Computed values

Q: What does r2SCAN+rVV10 give for K2PbBeBr6 in R3, No. 146?
A: The average electron effective mass is 0.97 m₀.

Q: What does r2SCAN meta-GGA give for Sc3GaO6 in R-3, No. 148 (at 600 K)?
A: The lattice contribution to the thermal conductivity is 6.3 W/(m·K), the κ_L (isotopically pure) is 6.3 W/(m·K), the phonon thermal conductivity κ_ph in grains of size 100 nm is 4.8 W/(m·K), the phononic thermal diffusivity is 1.9 mm²/s, the C_V is 3.37 MJ/(m³ K) and the heat-capacity-weighted anharmonic phonon linewidth as a percentage of frequency is 3.6.

Task: estimate the a learned potential, on a structure that the potential relaxed and DFT didn't result for K4RuSb3F24 in P-1, No. 2.
Answer: MLIP-relaxed volume (no DFT relaxation) 15.87 Å³/atom, MLFF formation energy E_form of the MLFF-optimised structure without DFT re-optimisation -2.582 eV/atom and MLP-predicted formation energy with respect to competing phases for a structure relaxed by the MLP only, without DFT 4 meV/atom

Task: estimate the HSE06 hybrid DFT result for Mg on the Ho site in CsK2Ho(PO4)2 in P-3m1, No. 164 (remark: further charges may be stable; 4f levels left out).
Answer: (0/-) charge transition level above the VBM 0.81 eV and (0/-) charge transition level below the CBM 5.99 eV

Task: estimate the HSE06 hybrid DFT result for the vacancy-C pair (Vac(Ga)–C(N)) in wurtzite gallium(III) nitride (remark: C_N–v_Ga(+4) can rearrange into a lower defect; C_N–v_Ga can rearrange into a lower defect).
Answer: metastable (4+/3+) charge transition level above the VBM 0.63 eV and metastable (4+/3+) charge transition level below the CBM 2.57 eV

Task: estimate the r2SCAN+rVV10 result for AgMn2InTe4 in I-42m (at 300 K).
Answer: median mean free path of heat carriers 80 nm, median velocity of the phonons responsible for heat conduction 1.5 km/s and τ_median of heat-conducting phonons 50 ps

Q: What does r2SCAN+rVV10 with HSE06 band edges give for a Tl(0001)/In2O3(110) (bixbyite structure) stack?
A: The n-type barrier height is -0.11 eV.

Q: What does r2SCAN meta-GGA give for BaCuV2O7 in Pnma, No. 62?
A: The bulk modulus is 83 GPa.

Task: estimate the r2SCAN+rVV10 result for Ag2HgGeS4 in Pc, No. 7.
Answer: ΔE_f -0.29 eV/atom

Task: estimate the r2SCAN, on the structure from r2SCANh result for Cd2Sn2GeTe3SeS in P3m1, No. 156.
Answer: electronic contribution to the dielectric constant (r2SCAN) 15.34

Task: estimate the r2SCAN meta-GGA result for PtZnSi in Pnma, No. 62.
Answer: computed band gap 0.00 eV

Q: What does r2SCAN+rVV10 give for magnesium tetrafluoroborate in C2/m, No. 12?
A: The average electron effective mass is 0.63 m₀.

Task: estimate the r2SCAN meta-GGA result for ErBCO (Ba2ErCu3O7).
Answer: first-neighbor distance r(Cu–O) 1.85 Å, first-neighbor distance r(Er–O) 2.36 Å and first-neighbor distance r(Ba–O) 2.72 Å

Q: What does PBEsol+DMFT at 600 K with a fixed double counting, paramagnetic give for Mn3Fe in Pmmm, No. 47?
A: The DMFT-calculated electronic gap of the paramagnet is 0.0 eV, the largest single-axis instantaneous local moment from dynamical mean-field theory is 3.40 Bohr magnetons and the local magnetic moment at long times in dynamical mean-field theory is 3.11 Bohr magnetons.

Q: What does r2SCAN meta-GGA give for BaIn4Sn3 in P4/mmm, No. 123?
A: The ΔE_f is -0.25 eV/atom.

Task: estimate the r2SCAN+rVV10 with HSE06 band edges result for a H interstitial in LiNb6Cl19 in Pmma, No. 51 (in the growth that favours it most).
Answer: ΔH_f (E_F = E_VBM + E_g/2) 1.39 eV

Task: estimate the r2SCAN meta-GGA result for LaPt2GaSi in P4/nmm, No. 129.
Answer: interband contribution to ε_2 at 3 eV 9.6 and interband contribution to ε_2 at 5 eV 8.7

Task: estimate the HSE06 hybrid DFT result for Na4PbO4 in Cmcm.
Answer: computed band gap 2.88 eV

Task: estimate the r2SCAN+rVV10 result for C14H24N6O12S2Zn in P-1.
Answer: average electron effective mass 13.00 m₀

Q: What does r2SCAN with HSE06 band edges give for HfNi2Si2 on Si(111) (remark: this method failed its lab check)?
A: The n-type barrier height is 0.54 eV and the p-type barrier height is 0.58 eV.

Task: estimate the r2SCAN meta-GGA result for Li2La3CmSb2O12 in P1, No. 1.
Answer: lanthanum 5d occupation number per atom 1.1, normalized first moment of the occupied La 5d projected density of states about the VBM -2.61 eV, lanthanum 4f occupation number per atom 0.2, normalized first moment of the occupied La 4f projected density of states about the VBM -1.76 eV, number of electrons in occupied 6d states per curium atom 1.1 and occupied Cm 6d band center relative to the VBM -2.65 eV

Task: estimate the TASK result for lithium hexafluorostannate in R3, No. 146.
Answer: computed direct band gap 7.903 eV

Q: What does MS2 give for Pb3SnTe4 in C2/m (-1% biaxial strain in the (001) plane) (remark: doubtful)?
A: The average electron effective mass is 0.13 m₀.

Task: estimate the r2SCAN meta-GGA result for Ti2CoIn in C2/m, No. 12.
Answer: shear modulus G 50.2 GPa, Young's modulus of elasticity 131 GPa, Poisson's ratio ν 0.30, ρ_calc 6.69 g/cm³, K 111 GPa and A_U 0.73